Simulation summary

crystal	space group	method	result
Br₆HgRb₂Sn	R3̄	r2SCAN+rVV10	shortest Hg–Br distance 2.80 Å; shortest Sn–Br distance 2.89 Å; shortest Rb–Br distance 3.45 Å
BaCe₂K₃O₆	C2/m	r2SCAN+U	shortest Ce–O distance 2.36 Å; shortest Ba–O distance 2.67 Å; shortest K–O distance 2.69 Å
chalcopyrite GeP₂Zn	-	r²SCAN	shortest Ge–P distance 2.33 Å; shortest Zn–P distance 2.36 Å
Cu₂La₃O₈Yb	P4mm	r2SCAN+U	shortest Cu–O distance 1.97 Å; shortest Yb–O distance 2.26 Å; shortest La–O distance 2.36 Å
Br₈Fe₂Pd	C2/m	r2SCAN+U+rVV10	shortest Fe–Br distance 2.29 Å; shortest Pd–Br distance 2.47 Å
Ir₂NiSn₄	R3̄m	r²SCAN	shortest Ni–Ir distance 2.60 Å; shortest Ir–Sn distance 2.64 Å; shortest Ni–Sn distance 2.69 Å
MgPd₈Zn₂	C2/m	r²SCAN	shortest Pd–Zn distance 2.59 Å; shortest Mg–Pd distance 2.66 Å
C₁₆H₁₆N₄O	P1̄	r2SCAN+rVV10	shortest H–N distance 1.03 Å; shortest C–H distance 1.08 Å; shortest C–O distance 1.25 Å; shortest C–N distance 1.29 Å